Calculated properties

According to r2SCAN, Ru-99 Mossbauer data on Ti2TaRu (space group #123) has an isomer shift against Ru metal (Ru) of 0.05 mm/s, a quadrupole coupling (Ru) of -0.02 mm/s, a field gradient Vzz (Ru) of -0.26 ×10²¹ V/m² and a field gradient's asymmetry (Ru) of 0.00.
According to r2SCAN, Ru-99 Mossbauer data on Ta2Nb5Ru (space group #55) has an isomer shift against Ru metal (Ru) of 0.00 mm/s, a quadrupole coupling (Ru) of 0.58 mm/s, a field gradient Vzz (Ru) of 7.54 ×10²¹ V/m² and a field gradient's asymmetry (Ru) of 0.07.
At the r²SCAN+rVV10 level, Ru-99 Mossbauer data on CsNaRuCl6 (space group #5) shows an isomer shift against Ru metal (Ru) of -0.38 mm/s, a quadrupole coupling (Ru) of 1.57 mm/s, a field gradient Vzz (Ru) of 20.3 ×10²¹ V/m² and a field gradient's asymmetry (Ru) of 0.55.
According to r2SCAN, Ru-99 Mossbauer data on FeRuRhGa (space group #216) has an isomer shift against Ru metal (Ru) of -0.49 mm/s and a quadrupole coupling (Ru) of 0.00 mm/s.
According to r2SCAN, Ru-99 Mossbauer data on RuIr6Zn (space group #123) has an isomer shift against Ru metal (Ru) of -0.16 mm/s, a quadrupole coupling (Ru) of -0.06 mm/s, a field gradient Vzz (Ru) of -0.84 ×10²¹ V/m² and a field gradient's asymmetry (Ru) of 0.00.
At the r2SCAN level, the 99Ru Mössbauer spectrum of AgPuRuO6 (space group C2/c) shows an isomer shift against Ru metal (Ru) of 0.01 mm/s, a quadrupole coupling (Ru) of -0.32 mm/s, a field gradient Vzz (Ru) of -4.17 ×10²¹ V/m² and a field gradient's asymmetry (Ru) of 0.09.
At the r2SCAN level, Ru-99 Mossbauer data on Ac2RuO5 (space group #87) shows an isomer shift against Ru metal (Ru) of 0.20 mm/s, a quadrupole coupling (Ru) of 2.26 mm/s, a field gradient Vzz (Ru) of 29.1 ×10²¹ V/m² and a field gradient's asymmetry (Ru) of 0.00.
According to r2SCAN, Ru-99 Mossbauer data on ZrTi2Ru (space group #123) has an isomer shift against Ru metal (Ru) of 0.04 mm/s, a quadrupole coupling (Ru) of -0.02 mm/s, a field gradient Vzz (Ru) of -0.197 ×10²¹ V/m² and a field gradient's asymmetry (Ru) of 0.00.